First-principles data

## amorphous Ho0.6Al0.4O1.5 on GaN
r2SCAN meta-GGA results
remark: a learned potential made the glass
volumetric mass density of the gate dielectric: 6.58 g/cc
optical dielectric constant of the insulator: 3.37

## a-La0.9Y0.1O1.5/Si interface
r2SCAN meta-GGA results
remark: a learned potential made the glass; this method failed its lab check
volumetric mass density of the gate dielectric: 5.864 g/cc
optical dielectric constant of the insulator: 4.096